Simulation summary

formula; symmetry; functional; total magnetic moment per atom [μ_B/atom]
BiSi₂Se₆; P-1, No. 2; r2SCAN+rVV10; 0.00
KPaS2; R-3m; r2SCAN+rVV10; 0.00
Fe₄IrCoSi₂; P-4m2, No. 115; PBEsol+SOC; 1.21
Ba₃LaTc₂O₉; P6₃/mmc, No. 194; r2SCAN meta-GGA; 0.00
Fe₁₂GaSi₃; R-3m, No. 166; r2SCAN meta-GGA; 1.71
Mn₂PdTe₆; P-31m, No. 162; r2SCAN+rVV10; 0.72
NbNi4Zn; F-43m; r2SCAN meta-GGA; 0.07
InO; Pnnm; r2SCAN meta-GGA; 0.00